Within r²SCAN, SrGeB2O6 [R-3] is found to have a volume of the conventional unit cell (hexagonal axes) of 324.6 Å³, a number of formula units Z of 3 and a volume per atom of 10.82 Å³.